We ran DFT (PBE) on cubic Fe2HfO4 in Fd-3m and found that its unit cell volume is 674.8 Å³, its number of formula units Z is 8 and its volume per atom is 12.05 Å³. When tetragonal NbO6PbSr2 in P4/mmm is calculated with MACE-MPA-0 (machine-learned potential), the unit cell volume (Z = 1) is 155.1 Å³. When CsBi2CuS4 in P-3m1 is calculated with r2SCAN+rVV10, the unit cell volume is 227.4 Å³ and the number of formula units Z is 1. We ran r2SCAN+U on tetragonal MgMnO4Sc in P4_122 and found that its unit cell volume (Z = 4) is 318.9 Å³ and its volume per atom is 11.39 Å³. When tetragonal Ru4Ta3Ti in I4/mmm is calculated with PET-OMat-S (machine-learned potential), the unit cell volume (16 atoms) is 250.5 Å³ and the volume per atom is 15.66 Å³. We ran r2SCAN meta-GGA on ScZr2Pt9 in P4/mmm and found that its unit cell volume is 193.1 Å³ and its number of formula units Z is 1. We ran PW91 on monoclinic AsIn3PSb in Pm and found that its unit cell volume (12 atoms) is 371.4 Å³. We ran MACE-MPA-0 (machine-learned potential) on tetragonal AlCuN2Rb in P-4m2 and found that its unit cell volume is 84.69 Å³ and its number of atoms in the cell is 5. We ran DFT (PBEsol) on trigonal Be2MgP2 in P-3m1 and found that its unit cell volume is 70.35 Å³, its number of formula units Z is 1 and its volume per atom is 14.07 Å³. We ran r2SCAN+rVV10 on RbK3Tl4Br8 in R-3m and found that its unit cell volume (hexagonal axes) is 1739 Å³ and its number of atoms in the cell is 48. We ran HSE06 hybrid DFT on orthorhombic indium(I) sulfide in Cmcm and found that its unit cell volume (Z = 4) is 299.4 Å³. When Li3PSe3S in Cm is calculated with DFT (PBEsol), the unit cell volume is 344.7 Å³ and the number of atoms in the cell is 16.